First-principles data

tetragonal ordered CuNiAs0.5P0.5 (P4mm, no. 99) / PET-OMat-S (machine-learned potential) / bulk modulus: 134 GPa
monoclinic titanium molybdenum tungsten boride Ti3Mo2WB6 (C2, no. 5) / HSE06 hybrid DFT / calculated band gap: 0.0 eV
orthorhombic scandium indium telluride ScInTe3 (Cmc2_1, no. 36) / r2SCAN+rVV10 / mean on site force constant (Sc): 90 N/m / mean on site force constant (In): 116 N/m / mean on site force constant (Te): 91 N/m
Sb2S3 (P-1), electrons / HSE06+SOC / highest power factor over relaxation time (300 K): 5.0 ×10¹⁰ W/(m K² s) / highest power factor over relaxation time (600 K): 13 ×10¹⁰ W/(m K² s) / highest power factor over relaxation time (900 K): 19 ×10¹⁰ W/(m K² s)
alpha-distrontium diphosphate / r2SCAN meta-GGA / distance to the next valence band: 0.00 eV
AmBr2 (Pnma) / r2SCAN+rVV10 shifted to the HSE06 gap / refractive index at long wavelengths: 2.07 / electronic permittivity: 4.27 / refractive index at 589 nm: 2.25 / birefringence at long wavelengths: 0.043 / birefringence at 589 nm: 0.106 / onset of direct absorption at 1 per μm: 2.49 eV
trigonal europium zinc phosphide EuZn2P2 (P-3m1, no. 164) / r2SCAN meta-GGA / reflectance (450 nm): 39 % / reflectance (550 nm): 37 % / reflectance (633 nm): 33 % / reflectance (650 nm): 33 %
Pt6AuSn (P4/mmm) / r2SCAN meta-GGA / interband ε2 (3 eV): 14 / interband ε2 (5 eV): 6.1